First-principles data

| compound | space group | case | theory | remark | result |
|---|---|---|---|---|---|
| Mo-Co-Be compound Mo$_2$CoBe$_3$ | #194 | - | r²SCAN, harmonic | - | ω$_{max}$ (r2SCAN) 650 cm⁻¹; lowest r2SCAN phonon frequency at zone-boundary points q = G/2 (negative if imaginary) 99 cm⁻¹; first phonon band gap edge ratio from r2SCAN (upper/lower, 1 when there is no gap) 1.41; r2SCAN harmonic volumetric specific heat at 298 K 2.975 MJ/(m³·K) |
| lead copper neptunium sulfide (Pb$_2$CuNpS$_5$) | #36 | - | DFT-r2SCAN | - | magnitude of m$_s$(Cu) with SOC 0.15 μ_B; magnitude of m$_s$(Np) with SOC 2.33 μ_B; net spin moment with SOC 1.88 μB per formula unit |
| Er-Ni-Ga compound ErNiGa$_2$ | #63 | - | DFT-r2SCAN | - | first-neighbor distance r(Ni–Ga) 2.47 Å; first-neighbor distance r(Er–Ni) 2.80 Å |
| Hf$_2$TiSe$_3$Te$_3$ | #156 | at 1 GPa | r²SCAN+D3(BJ) | - | lattice parameter a 3.764 Å; lattice parameter c 19.10 Å; density ρ 7.262 g cm⁻³; average nearest-neighbor distance 2.714 Å; min. Hf–1NN distance 2.643 Å; largest Hf–ligand distance in the first coordination shell 2.863 Å |
| yttrium zirconium titanium nitride (Y$_3$ZrTi$_2$N$_6$) | #12 | - | PET-OMAD-S (machine-learned potential) | - | B$_0$ 218 GPa |
| Sr(AsF$_6$)F | #2 | - | DFT-r2SCAN | - | first-neighbor distance r(As–F) 1.71 Å; first-neighbor distance r(Sr–F) 2.42 Å |
| copper manganese bismuth selenide (CuMnBiSe$_3$) | #11 | (0 1 0)-oriented surface, 7.8 Å film | HISS | not the ground state | surface electron affinity χ 4.05 eV |
| SrCaAg$_2$AsP | #164 | +3% biaxial strain in the (0001) plane, other dimensions held | DFT-HSE06 | - | calculated direct band gap 0.363 eV; strain energy 22.29 meV atom⁻¹; ⟨σ$_∥$⟩ (tension positive) 4.851 GPa |
| Ba-Sr-Zn compound BaSr$_5$Zn$_4$ | #123 | - | DFT-r2SCAN | - | logarithmic volume derivative of the magnetic moment 2.38; hydrostatic bulk modulus 20.5 GPa |
| hafnium disulfide | #227 | at 300 K | DFT-r2SCAN | - | lattice thermal conductivity 5.0 W/mK; isotopically pure lattice thermal conductivity 5.0 W/mK; κ$_L$ at 100 nm grain size 2.7 W/mK; thermal diffusivity of the lattice 3.1 mm²/s; heat capacity at constant volume (C$_v$) 1.62 MJ/(m³ K); specific-heat-weighted anharmonic phonon linewidth in percent of frequency 2.7 |
| palladium nickel silicide (PdNiSi$_4$) | #166 | - | DFT-PBEsol | - | B$_0$ 149 GPa |
| orthorhombic nickel germanide | - | (1 0 0)-oriented surface, 10.6 Å film | DFT-PBEsol | - | near-Fermi-level density of states (DOS, window half-width ≈ 0.2 eV) 0.441 states/eV per atom |
| dihafnium silicide | #140 | - | DFT-r2SCAN | - | intraband plasma frequency Ω$_p$ 3.6 eV; rms electron speed at E$_F$ 0.47 ×10⁶ m/s; ħω_ln 17 meV; Allen–Dynes root-mean-square phonon frequency ω$_2$ 21 meV; electron-phonon coupling constant λ times mean square phonon energy 100 meV²; median phonon energy weighted by α²F(ω)/ω 15 meV |
| Ag-Al compound Ag$_5$Al$_6$ | #8 | - | DFT-r2SCAN | - | C$_{46}$ -6.8 GPa |
| Pd-Rh-Al compound PdRh$_2$Al$_3$ | #164 | - | DFT-r2SCAN | - | density ρ 8.027 g cm⁻³; average nearest-neighbor distance 2.582 Å; lattice parameter a 4.247 Å; lattice parameter c 5.208 Å; mean bond length at the Rh site for 8-fold coordination 2.598 Å; mean bond length at the Pd site for 8-fold coordination 2.610 Å |
| antifluorite Na$_2$O(110) on hexagonal CuAlO$_2$(10$\bar{1}$0) | - | - | r²SCAN+rVV10 | - | ideal work of separation (W$_{sep}$) 1.13 J m⁻²; minimum distance across the interface d$_{min}$ 1.84 Å; interface dipole potential -2.77 eV |